Calculated properties

* Cr3Pd2 in No. 12: r2SCAN cell volume per atom 14.4 Å³/atom
* C12H17NO4S in No. 4: r²SCAN+rVV10 stiffness matrix element C46 0.1 GPa
* CaIrSn in No. 62: r²SCAN with the coupling to phonons electronic specific heat coefficient γ calculated with r2SCAN 5.19 mJ/(mol K²)
* Fm-3m Ag(111) on C2/c SrSiO3(10-1): r²SCAN+rVV10 with HSE06 band edges (remark: this method failed a lab check: a barrier's change between two metals on one substrate) φBn 2.35 eV, φBp 4.11 eV
* ZnP2S6 in No. 15, sulfur self-interstitial: r²SCAN with HSE06 band edges (remark: further charges may be stable) emission FWHM at 300 K for hole capture in charge state -1 0.52 eV
* IrPt in No. 51: LDA D(E) averaged from about 0.2 eV below to about 0.2 eV above EF 1.556 states/eV per atom
* FrTlBr2 in No. 166: r²SCAN+rVV10 in-plane electron effective mass m*ab 0.40 m_0, electron effective mass along c 0.56 m_0
* NaScSiO4 in No. 62: r2SCAN Si–O nearest-neighbor distance 1.61 Å, Sc–O nearest-neighbor distance 2.05 Å, Na–O nearest-neighbor distance 2.30 Å
* BaSrTeSe in No. 160: r²SCAN+rVV10 shifted to the HSE06 gap RI at 589 nm (polarization ⊥ c) 2.43, nc(589 nm) 2.44
* MgSn3Cl8 in No. 21: r²SCAN+rVV10 energy spacing of the two uppermost valence bands 1.24 eV
* chalcopyrite copper gallium selenide, -0.8% uniaxial strain along [100]: PBEsol E_strained − E_unstrained 0.228 meV per atom, uniaxial tensile stress (negative in compression) -0.421 GPa
* Y5SnTe4 in I4/m: r²SCAN+rVV10 stiffness matrix element C16 23.8 GPa
* CdBiI in No. 11: r²SCAN+D3(BJ) minimum optical phonon frequency ω_min at the Γ point (imaginary modes negative) 27.98 cm⁻¹
* Mg2Ag2Au3 in No. 12: r2SCAN interband part of Im ε(ω) at a photon energy of 0.5 eV 105, interband part of Im ε(ω) at a photon energy of 0.75 eV 68, interband part of Im ε(ω) at a photon energy of 1 eV 37, interband part of Im ε(ω) at a photon energy of 1.25 eV 24, interband part of Im ε(ω) at a photon energy of 1.5 eV 14, interband part of Im ε(ω) at a photon energy of 2 eV 6.7
* YScIn2N4 in No. 99: LC-ωPBE cell volume per atom 12.5 Å³/atom
* molybdenum dioxydichloride in No. 155: r2SCAN theoretical Kane energy at the minimum direct band gap 0.00 eV